According to r2SCAN, the Mo-Ni-Zn compound MoNi₃Zn₂ (P4/mmm) has a unit-cell volume (Z = 1) of 72.00 Å³. At the r2SCAN0 level, MgSiF₆ (magnesium silicofluoride) (I4/m) shows a unit cell volume (Z = 2) of 186.9 Å³ and a volume per atom of 11.68 Å³. At the PBE level, potassium copper silver iodide (KCuAgI₃) (Pmm2) shows a conventional cell volume (6 atoms) of 210.9 Å³ and a volume per atom of 35.15 Å³. At the HSE06 level, Ni4GaSn2Sb (I4/mmm) shows a volume of the conventional unit cell (Z = 2) of 270.1 Å³ and a volume per atom of 16.88 Å³. At the MACE-MPA-0 (machine-learned potential) level, KHfO3 (C2/m) shows a unit-cell volume of 293.2 Å³ and a number of atoms in the cell of 20. According to PET-OMat-S (machine-learned potential), the Fe-Pt-Ni compound Fe₂PtNi (I4/mmm) has a volume of the unit cell (8 atoms) of 94.33 Å³. At the MACE-MPA-0 (machine-learned potential) level, the Co-Cu-Ni-Al compound Co₃Cu₂NiAl₆ (Pm) shows a cell volume of 145.4 Å³ and a number of formula units Z of 1. At the LDA level, Al₄CI₆O (R3m) shows a cell volume V (hexagonal axes) of 1154 Å³ and a number of atoms in the cell of 36. According to PET-OMat-S (machine-learned potential), BeCu2GeTe4 (I-4) has a unit-cell volume (16 atoms) of 418.6 Å³ and a volume per atom of 26.16 Å³. According to vdW-DF3-opt2, CdGeLi₂S₄ (I4̄2m) has a volume of the unit cell (16 atoms) of 335.2 Å³. At the PET-OMat-S (machine-learned potential) level, vanadium hafnium sulfide (VHfS₄) (I4̄) shows a conventional cell volume of 338.5 Å³ and a number of atoms in the cell of 12. According to SevenNet-l3i5 (machine-learned potential), the Cs-Sr-Zn-Bi compound Cs₂SrZnBi₂ (P4̄m2) has a unit cell volume (Z = 1) of 262.7 Å³ and a volume per atom of 43.78 Å³.